r2SCAN run on ScCo6Al5 (Cmmm) finished: magnetic moment = 0.0 μB per atom
r2SCAN run on SrY4Se5 (R-3m) finished: magnetic moment = 0.0 μB per atom
vdW-DF2 run on CuHg(SeO3)2 (P21/c) (remark: in its own antiferromagnetic order) finished: magnetic moment = 0.0 μB per atom
r2SCAN+U run on La2NiScO6 (P21/c) finished: magnetic moment = 0.0 μB per atom
r2SCAN+U run on SrMn3O4 (Pnma) finished: magnetic moment = 0.0 μB per atom
r2SCAN run on Ag2OF (Pbam) finished: magnetic moment = 0.0 μB per atom
EV93 run on C6H12CuN2O8 (P-1) finished: magnetic moment = 0.0 μB per atom
r2SCAN run on Ag2Pd3O8 (C2/m) finished: magnetic moment = 0.0 μB per atom
HSE06 run on ScNiO3 (Pnma), ferromagnetic (010) planes stacked antiferromagnetically finished: magnetic moment = 0.0 μB per atom
r2SCAN+rVV10 run on KTaSeS (P63mc) finished: magnetic moment = 0.0 μB per atom
r2SCAN run on CoNb11As4Te12 (Pm) (remark: the magnetic order is undecided) finished: magnetic moment = 0.1 μB per atom
r2SCAN run on Mn2FeB2 (Cmmm) finished: magnetic moment = 1.3 μB per atom
HSE06 run on HfZrCo2Cu2Zn2 (P-4m2) finished: magnetic moment = 0.4 μB per atom
r2SCAN run on Sc2Fe3Ge4 (Fmmm) finished: magnetic moment = 0.7 μB per atom
r2SCAN+D3(BJ) run on C14H8Fe2N6O4S4 (P-1), under 8 GPa finished: magnetic moment = 0.1 μB per atom
PBEsol run on TiNi2Pt2 (P2/m), periodic 1/1 multilayer finished: magnetic moment = 0.1 μB per atom